First-principles data

PbLi$_{2}$GeO$_{4}$ in #31 / HSE06 / calculated electronic band gap: 4.41 eV
Sn$_{2}$Fe$_{2}$NbTaLi$_{2}$ in #115, superlattice period 1 + 1 / PBEsol / E$_{f}$: -0.25 eV/atom
indium tungsten oxide (In$_{6}$WO$_{12}$) in #148, point defect v$_{O}^{×}$, 18f position, fractional coordinates 0.02, 0.22, 0.39, oxygen-rich environment / r2SCAN / unrelaxed defect formation energy: 4.47 eV / ΔM$_{tot}$: 0.0 μ_B
Li3LaAs2 in P-3m1 / r2SCAN + spin-orbit coupling / Δ$_{SO}$: 0.27 eV / spin-orbit-induced spin splitting in the valence band: 0.00 meV / valence-band spin-splitting coefficient α: 0.00 eV Å / CB spin splitting: 0.00 meV / conduction-band spin-splitting coefficient α: 0.00 eV Å
copper nickel oxide (Cu$_{3}$NiO$_{6}$) in #65 / r2SCAN+U / worst-axis resistivity scaling figure of merit ρ$_{0}$ × λ: 64.9 ×10⁻¹⁶ Ω m² / spin polarization of the current: 13 %
intermetallic La$_{4}$ZnAl in #12 / r2SCAN / elastic modulus c$_{46}$: 2.4 GPa
thallium strontium chromium chloride (TlSrCrCl$_{6}$) in #163 / r2SCAN+U+rVV10 / convex hull distance ΔE$_{hull}$: 77 meV atom⁻¹ / mass density: 3.51 g/cm³ / ΔH$_{f}$ (incl. SOC): -1.767 eV/atom
BaSr$_{2}$P$_{2}$O$_{8}$ in #166 / r2SCAN / specific heat capacity at constant volume c$_{V}$ (T = 298 K): 0.456 kJ/(kg K)
ordered Mg$_{0.25}$Zn$_{0.75}$S in #148 / r2SCAN / modulus of elasticity in shear: 35 GPa / modulus of elasticity in tension: 91 GPa
R-3m Bi(0001) on P-3m1 CaMg2As2(0001) / r2SCAN+rVV10 / minimum interfacial distance: 3.06 Å / interfacial dipole: 0.09 eV
intermetallic Fe$_{8}$Co$_{2}$Ni$_{5}$Pt in #12, far configuration / r2SCAN / DOS near E$_{F}$ (about ±0.4 eV): 0.734 states/eV per atom / spin polarization around the Fermi energy: -63.59 % / total magnetization of the cell: 60.84 μ_B / maximum site-projected spin moment: 3.079 μ_B
intermetallic Sc$_{4}$PtZn$_{3}$ in #123 / r2SCAN / worst-axis resistivity scaling figure of merit ρ$_{0}$ × λ: 15.1 ×10⁻¹⁶ Ω m²
intermetallic Zr$_{2}$Ir$_{2}$Al$_{3}$Ga in #8 / r2SCAN / cell volume per atom: 16.9 Å3/atom
CuIn2PSe2 in I-4m2 / r2SCAN+rVV10 / energy separation between the two highest valence bands: 0.00 eV
CsCl-type AlRu(110) surface, AlRu-terminated, with AlRu beneath / r2SCAN / Ru surface-atom displacement along the outward normal, referenced to the slab center: -0.01 Å / Al surface-atom displacement along the outward normal, referenced to the slab center: -0.04 Å
Pt$_{4}$Sr$_{2}$SbAs$_{3}$ in #115, Sb-121 Moessbauer spectrometry / r2SCAN / chemical isomer shift of antimony with respect to InSb: 0.10 mm/s / electric quadrupole interaction parameter eQV_zz for antimony: 6.36 mm/s / V$_{zz}$(Sb): -14.5 ×10²¹ V/m² / electric field gradient asymmetry η at the antimony nucleus: 0.00
intermetallic Cu$_{15}$Al$_{4}$Sn in #123 / r2SCAN / cell volume per atom: 12.5 Å3/atom
La3AsS6 in Cmc21, at 600 K / r2SCAN+rVV10 / volumetric heat capacity at constant volume: 1.50 MJ/(m³ K) / force from third-order IFCs as % of that from second-order IFCs at classical thermal displacements: 27
trigonal Cr$_{2}$S$_{3}$ / HSE06 / high-frequency dielectric constant: 9.55 / refr. index: 3.09 / double refraction: 0.082 / sub-bandgap reflectance: 0.261 / electronic polarizability volume: 15.3 Å³ per formula unit
Sn$_{3}$Y$_{8}$GeTe$_{4}$ in #166 / r2SCAN+rVV10 / Im ε$_{inter}$ at ħω = 3 eV: 9.5 / Im ε$_{inter}$ at ħω = 5 eV: 8.8
rubidium potassium selenide (RbKSe$_{5}$) in #8 / r2SCAN / E$_{f}$: -0.69 eV/atom
niobium selenide (Nb$_{9}$Se$_{8}$) in #11 / the learned potential PET-MAD, at its own relaxed structure and not DFT's / MLIP-relaxed volume: 19.08 Å3/atom / ML-potential energy of formation for structures optimised with the same potential: -0.711 eV/atom / formation energy with respect to competing phases, with relaxations and energies from the same ML interatomic potential: 153 meV atom⁻¹
BaSr2Cu3As3 in R32 / rev-vdW-DF2 / DOS near E$_{F}$ (about ±0.4 eV): 0.253 states/eV per atom
intermetallic Mg$_{3}$Pd$_{6}$Pt in #11 / r2SCAN / density of states at the Fermi level: 0.50 per eV per atom